Crystal  Space group  Theory  Remark  Formation energy from the elements [eV atom⁻¹]
Zr4MnBi  Pnma  r2SCAN  -  -0.2
Y2Pt2O7  Fd-3m  r2SCAN  -  -2.2
Al5 Nb1 Ti2  Pmmm, orthorhombic  MACE-MPA-0 (machine-learned potential)  -  -0.4
Al1 Mg1 N1 O1  Pmc2$_{1}$, orthorhombic  HSE06  -  -2.1
Ga3 O6 Zr1  Pc, monoclinic  r2SCAN  -  -2.5
Mg3TiNi2  Fd-3m  r2SCAN  -  -0.2
K1 O6 Pr2 Ta1  C2/m, monoclinic  r2SCAN  -  -3.3
C$_{12}$H$_{10}$O$_{2}$  P2$_{1}$/c, monoclinic  BEEF-vdW  doubtful: it includes the strain energy of another functional's geometry  0.0
Au5 Cu5 Pd2  C2/m, monoclinic  r2SCAN  -  -0.1
farringtonite-type cobaltous phosphate  P2$_{1}$/c, monoclinic  r²SCAN+U  -  -2.0
C$_{13}$H$_{17}$BO$_{3}$  P-1, triclinic  r²SCAN+rVV10  -  -0.3
Pd6GaAs  P4/mmm  r2SCAN  -  -0.3